Formula, Space group, Functional, Result
TiFe₂Pb, No. 225, LDA, conventional cell volume (Z = 4) 215.2 Å³
Sc₃NiC₄, No. 71, PBEsol, conventional cell volume 174.3 Å³; number of atoms in the cell 16